Computed values

We ran r2SCAN+rVV10 on (N2H5)4(P4O12) (space group P-1) and found that its energy above hull (E_hull) is 130 meV per atom, its energy of cohesion is 4.05 eV per atom and its density is 1.90 g/cc. We ran r2SCAN meta-GGA on monoclinic CoPdY3 (space group P2_1/m, #11) and found that its modulus of elasticity in shear is 19.6 GPa, its Young's modulus (Y) is 52.9 GPa, its negative ratio of transverse to axial strain is 0.35, its density is 5.96 g/cc, its B is 54.6 GPa and its universal anisotropic index is 1.3. We ran r2SCAN+rVV10 on the RuO2(110)/ScPd3(100) interface and found that its ideal work of separation is 3.20 J m⁻², its minimum atom–atom distance between film and substrate is 2.04 Å and its work function of RuO2 minus that of ScPd3 is 1.34 eV. When TlBaMnCl5 (space group C2/c) is calculated with HSE06 hybrid DFT, the calculated minimum direct band gap is 5.40 eV and the calculated Eg (with SOC) is 5.04 eV. When monoclinic K2O12Os3Ru (space group C2, #5) is calculated with r2SCAN meta-GGA, the shortest Os–O bond length is 1.86 Å, the shortest Ru–O bond length is 1.90 Å and the shortest K–O bond length is 2.84 Å. When tetragonal MgTi2Zr (space group P4mm, #99) is calculated with r2SCAN meta-GGA, the magnitude of e²qQ/h at the Zr site is 28.5 MHz and the highest nuclear quadrupole resonance frequency of zirconium is 8.54 MHz. We ran rVV10 on trigonal CdNa2STe (space group P3m1, #156) and found that its atomic volume is 27 A^3/atom. When trigonal CdHg4S5 (space group P3m1, #156) is calculated with r2SCAN + SOC (remark: The undoped crystal's own electrons and holes change the coefficient by 10 μV/K or more up to 10¹⁹ per cm³ at 300 K, up to 10²⁰ at 600 K and up to 10²⁰ at 900 K, and the second set's often at heavier doping and lower temperature too. Those values, of which some even have their sign reversed, hang on the gap, and on giving electrons and holes the same relaxation time. r2SCAN usually makes a gap too narrow), the undoped electrical conductivity over relaxation time at 300 K is 0.23 ×10¹⁸ per Ω m s, the undoped electrical conductivity over relaxation time at 600 K is 0.90 ×10¹⁸ per Ω m s and the undoped electrical conductivity over relaxation time at 900 K is 1.8 ×10¹⁸ per Ω m s. When orthorhombic B4Ta2Zr (space group Immm, #71) is calculated with r2SCAN meta-GGA, the calculated Eg (with SOC) is 0.00 eV. We ran r2SCAN meta-GGA on orthorhombic AlCo5 (space group Cmmm, #65) and found that its total magnetic moment per atom is 1.4 μB per atom. We ran r2SCAN+rVV10 with HSE06 band edges on P63/mmc Pm(0001) on P63mc AlN(0001)A, fit 2 (remark: this method failed a lab check: a barrier's change between two metals on one substrate; 4f levels left out) and found that its n-type barrier height is 2.99 eV and its p-type barrier height is 2.65 eV. When tetragonal AgCr8Ir4Mg2Pd9 (0 0 1) (space group P4/mmm, #123) is calculated with RPBE, the ΔE_O (RPBE) is 0.29 eV, the DFT-RPBE CO adsorption energy is -0.69 eV and the relative adsorption energy Ead(O) − Ead(CO) at the RPBE level is 0.98 eV.